## PbSb2O6-type manganese antimonate
r2SCAN+U results
unit cell volume (9 atoms): 109.9 Å³